Task: estimate the r2SCAN result for Mg2RhAl in P4mm.
Answer: imaginary dielectric function ε$_{2}$ (interband only) at 0.5 eV 26, imaginary dielectric function ε$_{2}$ (interband only) at 0.75 eV 50, imaginary dielectric function ε$_{2}$ (interband only) at 1 eV 48, imaginary dielectric function ε$_{2}$ (interband only) at 1.25 eV 40, imaginary dielectric function ε$_{2}$ (interband only) at 1.5 eV 27 and imaginary dielectric function ε$_{2}$ (interband only) at 2 eV 17

Task: estimate the r2SCAN+rVV10 result for C$_{14}$H$_{12}$N$_{4}$O$_{2}$S in P-1, triclinic.
Answer: S-site V$_{zz}$ 16.1 ×10²¹ V/m², electric field gradient asymmetry η at the sulfur nucleus 0.51, magnitude of e²qQ/h at the S site 27.0 MHz and maximum sulfur nuclear quadrupole resonance (NQR) frequency 14.1 MHz

Task: estimate the r2SCAN result for the yttrium scandium zirconium antimonide YScZr$_{2}$Sb$_{2}$ in I4mm, tetragonal.
Answer: mean Y Bader volume 17.3 Å3, mean Sc Bader volume 14.1 Å3, mean Zr Bader volume 20.2 Å3 and mean Sb Bader volume 37.2 Å3

Q: What does r2SCAN give for Ca4O(PO4)2 in P21?
A: The mean Ca Bader volume is 12.1 Å3, the mean P Bader volume is 2.8 Å3 and the mean O Bader volume is 15.9 Å3.

Q: What does r2SCAN give for MgH2F6 in C2/c?
A: The nearest-neighbour bond length d(H–F) is 1.02 Å, the F–F nearest-neighbor distance is 1.40 Å and the nearest-neighbour bond length d(Mg–F) is 1.98 Å.

Task: estimate the r2SCAN result for the Ba-Pt-In-Ga compound Ba$_{2}$Pt$_{3}$InGa$_{4}$ in P-4m2, tetragonal.
Answer: width of the photon-energy range with hyperbolic dispersion 0.00 eV and mean imaginary dielectric constant ε₂ due to interband transitions at wavelengths of 800 to 2500 nm 34

Task: estimate the HSE06 + spin-orbit coupling result for mobile electrons in Ge$_{2}$TeSe in R3m, rhombohedral.
Answer: thermoelectric power at 600 K and a carrier density of 1e+18 cm⁻³ -179 uV/K, thermoelectric power at 600 K and a carrier density of 1e+19 cm⁻³ -330 uV/K, thermoelectric power at 600 K and a carrier density of 1e+20 cm⁻³ -181 uV/K and thermoelectric power at 600 K and a carrier density of 1e+21 cm⁻³ -59 uV/K

Q: What does r2SCAN give for Ba$_{3}$Ga$_{3}$Ge$_{2}$NbO$_{14}$ in P321, trigonal?
A: The theoretical VBM–CBM gap is 4.0 eV.

Q: What does r2SCAN + spin-orbit coupling give for holes in Hg2SnSe4 in I-4 (remark: The undoped crystal's own electrons and holes change the coefficient by 10 μV/K or more up to 10¹⁸ per cm³ at 600 K and up to 10¹⁹ at 900 K, and the second set's often at heavier doping and lower temperature too. Those values, of which some even have their sign reversed, hang on the gap, and on giving electrons and holes the same relaxation time. r2SCAN usually makes a gap too narrow. HSE06 gives these bands a gap of 0.91 eV)?
A: The thermoelectric power at 300 K and a carrier density of 1e+18 cm⁻³ is 435 uV/K, the thermoelectric power at 300 K and a carrier density of 1e+19 cm⁻³ is 260 uV/K, the thermoelectric power at 300 K and a carrier density of 1e+20 cm⁻³ is 135 uV/K and the thermoelectric power at 300 K and a carrier density of 1e+21 cm⁻³ is 55 uV/K.

Task: estimate the r2SCAN result for Ca on the Zr site (Ca$_{\mathrm{Zr}}$) in non-crystalline Zr$_{33.33}$O$_{66.67}$ (averaged over sites, E$_{F}$ = E$_{VBM}$, chemical potentials from fcc Ca and ω-phase Zr) (remark: the same calculation in HSE06 failed its lab check; a learned potential made the glass).
Answer: formation energy of the defect with charge 0 5.10 eV, formation energy of the defect with charge -1 6.36 eV and formation energy of the defect with charge -2 6.88 eV

Task: estimate the r2SCAN+rVV10 result for Br6CeCsHg in P312.
Answer: size of the spin moment per cerium atom with spin-orbit interaction included 1.00 μ_B and net spin moment with SOC 0.99 μB per formula unit

Task: estimate the r2SCAN result for tetragonal Nb$_{5}$Ge$_{3}$.
Answer: Ge–Ge nearest-neighbor distance 2.57 Å, Nb–Nb nearest-neighbor distance 2.57 Å and nearest-neighbour bond length d(Nb–Ge) 2.70 Å